Calculated properties

With r2SCAN, we obtain for triclinic Mg₃In₆Sn₂ intermetallic (P1, no. 1) a density of 5.97 g/cm³.